| compound | symmetry | theory | result | experiment |
|---|---|---|---|---|
| Nb₂CSi | Imm2 | PBEsol+DMFT | Sommerfeld constant 3.716 mJ/(mol K²) | - |
| zinc hydrazinecarboxylate (ZnC2O4N4H6) | Pc | r2SCAN+rVV10 | 50 K vibrational entropy 19 J/(mol K); 100 K vibrational entropy 60 J/(mol K); 200 K vibrational entropy 136 J/(mol K); 298 K vibrational entropy 201 J/(mol K); 600 K vibrational entropy 362 J/(mol K); 1000 K vibrational entropy 522 J/(mol K) | - |
| Pd₄AgAu | Cmmm | r2SCAN | convex hull distance ΔE_hull 14 meV/atom; E_coh per atom 3.84 eV/atom; DOS at the Fermi level 0.96 per eV per atom; bare Sommerfeld coefficient 13.56 mJ/(mol K²); density ρ 12.88 g/cc; ΔHf (incl. SOC) -0.059 eV/atom | - |
| La₃Ag₂Zn₂Si₄ | Immm | r2SCAN | convex hull distance ΔE_hull 19 meV/atom; E_coh per atom 4.17 eV/atom; DOS at the Fermi level 0.48 per eV per atom; bare Sommerfeld coefficient 12.4 mJ/(mol K²); density ρ 6.23 g/cc | - |
| La₂YTa₂NbO₁₂ | C2/c | a learned potential, harmonic, at constant volume, on a structure that the potential relaxed and DFT didn't | constant-volume heat capacity CV at 298 K (MLIP, harmonic approximation) 342 J/(mol K) | - |
| Ba2As7Br | P21/m | r2SCAN, harmonic | edge wavenumber ratio ν_high/ν_low for the first gap in the r2SCAN lattice vibration spectrum (1 in the absence of a gap) 1.07; r2SCAN ZPE 24.3 meV/atom; harmonic vibrational entropy at 298 K from r2SCAN 426 J/(mol K) | - |
| Nb2SnVS8 | Pmm2 | PBEsol+DMFT | Sommerfeld constant 33.52 mJ/(mol K²) | - |
| Zr2NbPt9 | P4/mmm | r2SCAN | convex hull distance ΔE_hull 73 meV/atom; E_coh per atom 6.66 eV/atom; DOS at the Fermi level 0.47 per eV per atom; bare Sommerfeld coefficient 13.2 mJ/(mol K²); density ρ 17.48 g/cc; ΔHf (incl. SOC) -0.888 eV/atom | - |
| CuAu-ordered GaAlN2 | P-4m2 | r2SCAN | mean atomic volume Vat (T = 300 K) 10.99 Å³ per atom; mass density at 300 K 4.71 g/cc; bulk modulus K0 in the static approximation 204 GPa; 0 K bulk modulus 199 GPa; 300 K bulk modulus 198 GPa; heat capacity Cp at 300 K 65.6 J/(mol K) | - |
| Nb₂MoSi₆ | C222 | r2SCAN | lowest ω_opt(Γ) (< 0 if imaginary) 162.7 1/cm; mean coefficient of linear thermal expansion at T = 300 K 7.055 ppm/°C; overall Grueneisen parameter (T = 300 K) 1.615; heat capacity at constant pressure (300 K) 196.20 J/(mol K); entropy at 298.15 K 187.74 J/(mol K) | - |
| La₂Mg₅Zn₁₂ | R3̄m | r2SCAN | convex hull distance ΔE_hull 32 meV/atom; E_coh per atom 2.03 eV/atom; DOS at the Fermi level 0.29 per eV per atom; bare Sommerfeld coefficient 12.9 mJ/(mol K²); density ρ 5.70 g/cc | - |
| AgAlGeS₄ | I4̄ | r2SCAN | 50 K vibrational entropy 28.7 J/(mol K); 100 K vibrational entropy 73.5 J/(mol K); 200 K vibrational entropy 150.5 J/(mol K); 298 K vibrational entropy 208.6 J/(mol K); 600 K vibrational entropy 322.0 J/(mol K); 1000 K vibrational entropy 408.8 J/(mol K) | - |
| rubidium hydrogen sulfate (RbHSO4) | P2₁/c | r2SCAN | 50 K vibrational entropy 28.0 J/(mol K); 100 K vibrational entropy 65.8 J/(mol K); 200 K vibrational entropy 117.6 J/(mol K); 298 K vibrational entropy 156.8 J/(mol K); 600 K vibrational entropy 243.6 J/(mol K); 1000 K vibrational entropy 319.9 J/(mol K) | - |
| Sr₂Mn₃O₈ | C2/m | r2SCAN+U | Cv (T = 50 K) 27 J/(mol K); Cv (T = 100 K) 84 J/(mol K); Cv (T = 200 K) 185 J/(mol K); Cv (T = 298 K) 242 J/(mol K); Cv (T = 600 K) 299 J/(mol K); Cv (T = 1000 K) 315 J/(mol K) | - |
| BaAu₂Sb₂ | P4/nmm | r2SCAN+rVV10 | convex hull distance ΔE_hull 0.0 meV/atom; E_coh per atom 3.75 eV/atom; DOS at the Fermi level 0.42 per eV per atom; bare Sommerfeld coefficient 4.90 mJ/(mol K²); density ρ 9.75 g/cc; ΔHf (incl. SOC) -0.667 eV/atom | - |
| PdNiAs | P6̄2m | PBEsol+DMFT | Sommerfeld constant 5.556 mJ/(mol K²) | - |
| silicon carbide (SiC) | P3m1 | r2SCAN | 50 K vibrational entropy 0.2 J/(mol K); 100 K vibrational entropy 1.4 J/(mol K); 200 K vibrational entropy 7.8 J/(mol K); 298 K vibrational entropy 16.2 J/(mol K); 600 K vibrational entropy 40.6 J/(mol K); 1000 K vibrational entropy 63.2 J/(mol K) | SiC (hexagonal α, P63mc): standard entropy = 16.48 J/(mol K) (298 K) |
| PrCr2Si2C | P4/mmm | r2SCAN | convex hull distance ΔE_hull 34 meV/atom; DOS at the Fermi level 0.43 per eV per atom; bare Sommerfeld coefficient 6.00 mJ/(mol K²); density ρ 5.89 g/cc; net moment of the non-4f electrons 0.00 μB per formula unit | - |
| Ba₂AlGe₃ | Pmm2 | r2SCAN | convex hull distance ΔE_hull 66 meV/atom; E_coh per atom 3.77 eV/atom; DOS at the Fermi level 0.45 per eV per atom; bare Sommerfeld coefficient 6.42 mJ/(mol K²); density ρ 5.11 g/cc | - |
| YTi₃Fe₈ | R3m | r2SCAN | convex hull distance ΔE_hull 29 meV/atom; E_coh per atom 4.76 eV/atom; DOS at the Fermi level 0.57 per eV per atom; bare Sommerfeld coefficient 16.1 mJ/(mol K²); density ρ 6.64 g/cc | - |
| CaLaBi | I4/mmm | r2SCAN+rVV10 | convex hull distance ΔE_hull 27 meV/atom; E_coh per atom 3.90 eV/atom; DOS at the Fermi level 0.63 per eV per atom; bare Sommerfeld coefficient 4.50 mJ/(mol K²); density ρ 6.56 g/cc; ΔHf (incl. SOC) -0.884 eV/atom | - |
| FeCo₃Al₂ | P4/mmm | r2SCAN | convex hull distance ΔE_hull 22 meV/atom; E_coh per atom 4.76 eV/atom; DOS at the Fermi level 0.22 per eV per atom; bare Sommerfeld coefficient 3.06 mJ/(mol K²); density ρ 6.95 g/cc | - |
| LaYTeS | R3m | r2SCAN+rVV10 | convex hull distance ΔE_hull 53 meV/atom; E_coh per atom 5.56 eV/atom; DOS at the Fermi level 0.14 per eV per atom; bare Sommerfeld coefficient 1.32 mJ/(mol K²); density ρ 5.95 g/cc; ΔHf (incl. SOC) -2.019 eV/atom | - |
| thortveitite (scandium disilicate) (Sc2Si2O7) | C2/m | PET-OMAD-S (machine-learned potential) | mean coefficient of linear thermal expansion at T = 300 K 1.730 ppm/°C; overall Grueneisen parameter (T = 300 K) 0.342; heat capacity at constant pressure (300 K) 186.2 J/(mol K); entropy at 298.15 K 167.3 J/(mol K) | linear thermal expansion coefficient = 5.37 10⁻⁶/K (ceramic, 298 to 1723 K) |